Computed values

r²SCAN+SOC predicts that tetragonal ordered Rb0.5Na0.5CuF4 (I-4, no. 82) has a spin-orbit-induced spin splitting in the valence band of 0.00 meV and a spin splitting Δ_CB of 1 meV. r²SCAN and r²SCAN+rVV10 gives orthorhombic HgC10N2H8Br2 (Cmmm, no. 65) (remark: has imaginary modes) a maximum polar LO phonon wavenumber of 3203 cm⁻¹.